| compound | symmetry | functional | result |
|---|---|---|---|
| triclinic Ni(UO2)2(AsO4)2·12H2O | P-1 | r2SCAN+U+rVV10 | H–O nearest-neighbor distance 0.97 Å; As–O nearest-neighbor distance 1.68 Å; U–O nearest-neighbor distance 1.79 Å; Ni–O nearest-neighbor distance 2.05 Å |
| CsTlHgTe2 | P2/c | r2SCAN+rVV10 | Hg–Te nearest-neighbor distance 2.68 Å; Tl–Te nearest-neighbor distance 3.18 Å; Cs–Te nearest-neighbor distance 3.80 Å |
| tetragonal YSc2Ag3 | P4/mmm | r²SCAN | Sc–Ag nearest-neighbor distance 2.93 Å; Y–Ag nearest-neighbor distance 3.15 Å |
| K3NiO2 | P42/mnm | r²SCAN | Ni–O nearest-neighbor distance 1.75 Å; K–O nearest-neighbor distance 2.52 Å |
| TlBiW2O8 | C2/c | r²SCAN | W–O nearest-neighbor distance 1.79 Å; Bi–O nearest-neighbor distance 2.32 Å; Tl–O nearest-neighbor distance 2.85 Å |
| AgZn3Ga3 | P63/m | r²SCAN | distance between nearest zinc atoms 2.60 Å; Ag–Zn nearest-neighbor distance 2.75 Å; Zn–Ga nearest-neighbor distance 2.76 Å |
| hexagonal Na5Co3F12 | P-62m | r2SCAN+U | Co–F nearest-neighbor distance 1.94 Å; Na–F nearest-neighbor distance 2.27 Å |
| tetragonal Y2ZnBi4 | P-4m2 | r2SCAN+rVV10 | Zn–Bi nearest-neighbor distance 2.73 Å; distance between nearest bismuth atoms 3.17 Å; Y–Zn nearest-neighbor distance 3.27 Å |
| rhombohedral LiMn2Cr3O8 | R3m | r2SCAN+U | Mn–O nearest-neighbor distance 1.91 Å; Li–O nearest-neighbor distance 1.92 Å; Cr–O nearest-neighbor distance 1.97 Å |
| tetragonal NaMg2GaS4 | I-42m | r²SCAN | Ga–S nearest-neighbor distance 2.28 Å; Mg–S nearest-neighbor distance 2.46 Å; Na–S nearest-neighbor distance 2.71 Å |
| rhombohedral Na3P4 | R-3c | r²SCAN | distance between nearest phosphorus atoms 2.19 Å; Na–P nearest-neighbor distance 2.88 Å |
| tetragonal CaPtZnSi2 | I-4m2 | r²SCAN | distance between nearest silicon atoms 2.36 Å; Pt–Si nearest-neighbor distance 2.47 Å; Zn–Si nearest-neighbor distance 2.47 Å; Ca–Si nearest-neighbor distance 3.13 Å |
| triclinic Ca5Sn3S11 | P-1 | r2SCAN+rVV10 | Sn–S nearest-neighbor distance 2.34 Å; Ca–S nearest-neighbor distance 2.73 Å |
| monoclinic C8H16N2O4 | P21 | r2SCAN+rVV10 | H–O nearest-neighbor distance 1.00 Å; H–N nearest-neighbor distance 1.02 Å; C–H nearest-neighbor distance 1.09 Å; C–O nearest-neighbor distance 1.23 Å |
| monoclinic BaCa2LaTe4 | P2/m | r2SCAN+rVV10 | Ca–Te nearest-neighbor distance 3.14 Å; La–Te nearest-neighbor distance 3.29 Å; Ba–Te nearest-neighbor distance 3.38 Å |
| orthorhombic C4H6FeO6 | P212121 | r2SCAN+U+rVV10 | H–O nearest-neighbor distance 0.98 Å; H–C nearest-neighbor distance 1.09 Å; C–O nearest-neighbor distance 1.25 Å; Fe–O nearest-neighbor distance 2.04 Å |